Simulation summary

At the r²SCAN + SOC level, mobile holes (h⁺) in ZnBeS2 (space group Pmc2_1, no. 26) shows a (PF/τ)_max (300 K, abs(S) ≥ 100 μV/K) of 4.7 ×10¹⁰ W/(m K² s) and a (PF/τ)_max (600 K, abs(S) ≥ 100 μV/K) of 22 ×10¹⁰ W/(m K² s).
At the r²SCAN + SOC level, mobile electrons in SnGeTe2 (space group Pm, no. 6) (remark: The undoped crystal's own electrons and holes change the coefficient by 10 μV/K or more up to 10¹⁸ per cm³ at 300 K, up to 10¹⁹ at 600 K and up to 10²⁰ at 900 K, and the second set's often at heavier doping and lower temperature too. Those values, of which some even have their sign reversed, hang on the gap, and on giving electrons and holes the same relaxation time. r2SCAN usually makes a gap too narrow. HSE06 gives these bands a gap of 0.16 eV) shows a (PF/τ)_max (300 K, abs(S) ≥ 100 μV/K) of 5.3 ×10¹⁰ W/(m K² s).
According to HSE06 + SOC, mobile electrons in La2Ag2O2TeSe (space group P4mm, no. 99) has a (PF/τ)_max (900 K, abs(S) ≥ 100 μV/K) of 9.6 ×10¹⁰ W/(m K² s).
At the r²SCAN + SOC level, mobile electrons in Na2PdF4 (space group P2_1/c, no. 14) (remark: The undoped crystal's own electrons and holes change the coefficient by 10 μV/K or more up to 10¹⁸ per cm³ at 900 K, and the second set's often at heavier doping and lower temperature too. Those values hang on the gap, and on giving electrons and holes the same relaxation time. r2SCAN usually makes a gap too narrow. HSE06 gives these bands a gap of 3.62 eV; The electrons are so heavy that they may hop rather than move in bands, which the calculation assumes) shows a (PF/τ)_max (300 K) of 11 ×10¹⁰ W/(m K² s), a (PF/τ)_max (600 K) of 8.2 ×10¹⁰ W/(m K² s) and a (PF/τ)_max (900 K) of 6.1 ×10¹⁰ W/(m K² s).
At the r²SCAN + SOC level, mobile holes (h⁺) in MgZn3F8 (space group Cm, no. 8) shows a (PF/τ)_max (300 K) of 9.7 ×10¹⁰ W/(m K² s), a (PF/τ)_max (600 K) of 16 ×10¹⁰ W/(m K² s) and a (PF/τ)_max (900 K) of 20 ×10¹⁰ W/(m K² s).
According to HSE06 + SOC, mobile holes (h⁺) in cubic antiperovskite Ca3AsN has a (PF/τ)_max (300 K, abs(S) ≥ 100 μV/K) of 3.9 ×10¹⁰ W/(m K² s) and a (PF/τ)_max (600 K, abs(S) ≥ 100 μV/K) of 15 ×10¹⁰ W/(m K² s).
At the r²SCAN + SOC level, electrons in LaGaOS2 (space group Pbcm) shows a (PF/τ)_max (300 K) of 3.7 ×10¹⁰ W/(m K² s), a (PF/τ)_max (600 K) of 9.0 ×10¹⁰ W/(m K² s) and a (PF/τ)_max (900 K) of 13 ×10¹⁰ W/(m K² s).
At the HSE06 + SOC level, mobile electrons in YAgSe2 (space group P2_12_12_1, no. 19) shows a (PF/τ)_max (300 K) of 10 ×10¹⁰ W/(m K² s), a (PF/τ)_max (600 K) of 25 ×10¹⁰ W/(m K² s) and a (PF/τ)_max (900 K) of 43 ×10¹⁰ W/(m K² s).
According to HSE06 + SOC, mobile electrons in CaGe3S4 (space group Cmcm, no. 63) has a (PF/τ)_max (300 K, abs(S) ≥ 100 μV/K) of 5.3 ×10¹⁰ W/(m K² s).
At the r²SCAN + SOC level, mobile holes (h⁺) in Cd2ZnS3 (space group Imm2, no. 44) shows a (PF/τ)_max (300 K, abs(S) ≥ 100 μV/K) of 16 ×10¹⁰ W/(m K² s).
At the HSE06 + SOC level, mobile electrons in BaMgGe (space group P4/nmm, no. 129) shows a (PF/τ)_max (300 K) of 1.2 ×10¹⁰ W/(m K² s), a (PF/τ)_max (600 K) of 5.5 ×10¹⁰ W/(m K² s) and a (PF/τ)_max (900 K) of 12 ×10¹⁰ W/(m K² s).
At the HSE06 + SOC level, mobile holes (h⁺) in epsilon-indium sulphide shows a (PF/τ)_max (300 K) of 19 ×10¹⁰ W/(m K² s), a (PF/τ)_max (600 K) of 47 ×10¹⁰ W/(m K² s) and a (PF/τ)_max (900 K) of 68 ×10¹⁰ W/(m K² s).
At the r²SCAN + SOC level, mobile electrons in Ca2WO5 (space group C2, no. 5) shows a (PF/τ)_max (300 K) of 8.0 ×10¹⁰ W/(m K² s), a (PF/τ)_max (600 K) of 13 ×10¹⁰ W/(m K² s) and a (PF/τ)_max (900 K) of 14 ×10¹⁰ W/(m K² s).
According to r²SCAN + SOC, mobile electrons in C12H12CdN12 (space group P-1, no. 2) has a (PF/τ)_max (300 K) of 6.6 ×10¹⁰ W/(m K² s), a (PF/τ)_max (600 K) of 9.2 ×10¹⁰ W/(m K² s) and a (PF/τ)_max (900 K) of 9.7 ×10¹⁰ W/(m K² s).
At the HSE06 + SOC level, mobile holes (h⁺) in SrMgCr2O8 (space group P-3m1, no. 164) shows a (PF/τ)_max (300 K) of 8.3 ×10¹⁰ W/(m K² s), a (PF/τ)_max (600 K) of 18 ×10¹⁰ W/(m K² s) and a (PF/τ)_max (900 K) of 28 ×10¹⁰ W/(m K² s).
At the HSE06 + SOC level, mobile holes (h⁺) in SrYCuTe2S (space group Cmcm, no. 63) shows a (PF/τ)_max (300 K, abs(S) ≥ 100 μV/K) of 7.6 ×10¹⁰ W/(m K² s).
According to r²SCAN + SOC, mobile holes (h⁺) in TlPt2Se3 (space group P-3m1, no. 164) (remark: The undoped crystal's own electrons and holes change the coefficient by 10 μV/K or more up to 10¹⁸ per cm³ at 600 K and up to 10¹⁹ at 900 K, and the second set's often at heavier doping and lower temperature too. Those values hang on the gap, and on giving electrons and holes the same relaxation time. r2SCAN usually makes a gap too narrow. HSE06 gives these bands a gap of 0.92 eV) has a (PF/τ)_max (300 K) of 17 ×10¹⁰ W/(m K² s), a (PF/τ)_max (600 K) of 43 ×10¹⁰ W/(m K² s) and a (PF/τ)_max (900 K) of 54 ×10¹⁰ W/(m K² s).
According to r²SCAN + SOC, mobile electrons in LaTiAsO2 (space group Cmcm, no. 63) (remark: The undoped crystal's own electrons and holes change the coefficient by 10 μV/K or more up to 10¹⁹ per cm³ at 300 K, up to 10²⁰ at 600 K and up to 10²⁰ at 900 K, and the second set's often at heavier doping and lower temperature too. Those values hang on the overlap, and on giving electrons and holes the same relaxation time. r2SCAN can close a real gap. HSE06 gives these bands a gap of 0.04 eV) has a (PF/τ)_max (300 K) of 19 ×10¹⁰ W/(m K² s), a (PF/τ)_max (600 K) of 37 ×10¹⁰ W/(m K² s) and a (PF/τ)_max (900 K) of 44 ×10¹⁰ W/(m K² s).
According to HSE06 + SOC, mobile holes (h⁺) in NaLiY2F8 (space group Cmcm, no. 63) has a (PF/τ)_max (300 K) of 8.9 ×10¹⁰ W/(m K² s), a (PF/τ)_max (600 K) of 13 ×10¹⁰ W/(m K² s) and a (PF/τ)_max (900 K) of 13 ×10¹⁰ W/(m K² s).
According to HSE06 + SOC, mobile electrons in HgCdTeSe (space group R3m, no. 160) has a (PF/τ)_max (300 K) of 0.67 ×10¹⁰ W/(m K² s), a (PF/τ)_max (600 K) of 2.1 ×10¹⁰ W/(m K² s) and a (PF/τ)_max (900 K) of 4.3 ×10¹⁰ W/(m K² s).
According to r²SCAN + SOC, mobile holes (h⁺) in YInO3 (yttrium indium oxide) (space group Pnma, no. 62) has a (PF/τ)_max (300 K) of 9.8 ×10¹⁰ W/(m K² s), a (PF/τ)_max (600 K) of 23 ×10¹⁰ W/(m K² s) and a (PF/τ)_max (900 K) of 30 ×10¹⁰ W/(m K² s).
According to HSE06 + SOC, holes in Cu2InAlSe4 (space group I-42m) has a (PF/τ)_max (300 K, abs(S) ≥ 100 μV/K) of 9.8 ×10¹⁰ W/(m K² s).
At the HSE06 + SOC level, mobile electrons in ZrPtSi (space group Pnma, no. 62) shows a (PF/τ)_max (300 K) of 3.1 ×10¹⁰ W/(m K² s), a (PF/τ)_max (600 K) of 9.8 ×10¹⁰ W/(m K² s) and a (PF/τ)_max (900 K) of 18 ×10¹⁰ W/(m K² s).
According to HSE06 + SOC, mobile electrons in ScAuSi (space group P-6m2, no. 187) has a (PF/τ)_max (300 K) of 4.8 ×10¹⁰ W/(m K² s), a (PF/τ)_max (600 K) of 7.1 ×10¹⁰ W/(m K² s) and a (PF/τ)_max (900 K) of 5.1 ×10¹⁰ W/(m K² s).
At the r²SCAN + SOC level, mobile electrons in spinel zinc gallate shows a (PF/τ)_max (300 K) of 2.1 ×10¹⁰ W/(m K² s), a (PF/τ)_max (600 K) of 5.9 ×10¹⁰ W/(m K² s) and a (PF/τ)_max (900 K) of 11 ×10¹⁰ W/(m K² s).
According to HSE06 + SOC, mobile electrons in La2ScInO6 (space group P2_1/c, no. 14) has a (PF/τ)_max (300 K, abs(S) ≥ 100 μV/K) of 6.5 ×10¹⁰ W/(m K² s).
At the r²SCAN + SOC level, mobile holes (h⁺) in Sc3VO7 (space group C222_1, no. 20) shows a (PF/τ)_max (300 K, abs(S) ≥ 100 μV/K) of 9.3 ×10¹⁰ W/(m K² s).
According to HSE06 + SOC, mobile electrons in Ba2CaGa2P4 (space group C2/m, no. 12) has a (PF/τ)_max (300 K) of 9.5 ×10¹⁰ W/(m K² s), a (PF/τ)_max (600 K) of 25 ×10¹⁰ W/(m K² s) and a (PF/τ)_max (900 K) of 37 ×10¹⁰ W/(m K² s).
According to HSE06 + SOC, mobile electrons in Ca2MgWN4 (space group Pmn2_1, no. 31) has a (PF/τ)_max (300 K) of 8.6 ×10¹⁰ W/(m K² s), a (PF/τ)_max (600 K) of 19 ×10¹⁰ W/(m K² s) and a (PF/τ)_max (900 K) of 30 ×10¹⁰ W/(m K² s).
According to r²SCAN + SOC, mobile holes (h⁺) in SrMgSi (space group Pnma, no. 62) (remark: The undoped crystal's own electrons and holes change the coefficient by 10 μV/K or more up to 10¹⁸ per cm³ at 300 K, up to 10¹⁹ at 600 K and up to 10²⁰ at 900 K, and the second set's often at heavier doping and lower temperature too. Those values, of which some even have their sign reversed, hang on the gap, and on giving electrons and holes the same relaxation time. r2SCAN usually makes a gap too narrow. HSE06 gives these bands a gap of 0.35 eV) has a (PF/τ)_max (300 K) of 7.2 ×10¹⁰ W/(m K² s), a (PF/τ)_max (600 K) of 22 ×10¹⁰ W/(m K² s) and a (PF/τ)_max (900 K) of 37 ×10¹⁰ W/(m K² s).
According to HSE06 + SOC, mobile holes (h⁺) in Ba3In(BO3)3 (space group R-3, no. 148) (remark: The holes are so heavy that they may hop rather than move in bands, which the calculation assumes) has a (PF/τ)_max (300 K) of 7.9 ×10¹⁰ W/(m K² s), a (PF/τ)_max (600 K) of 8.5 ×10¹⁰ W/(m K² s) and a (PF/τ)_max (900 K) of 8.1 ×10¹⁰ W/(m K² s).
At the r²SCAN + SOC level, mobile holes (h⁺) in PbSO4 (lead sulphate) (space group Pnma, no. 62) shows a (PF/τ)_max (300 K) of 20 ×10¹⁰ W/(m K² s), a (PF/τ)_max (600 K) of 32 ×10¹⁰ W/(m K² s) and a (PF/τ)_max (900 K) of 36 ×10¹⁰ W/(m K² s).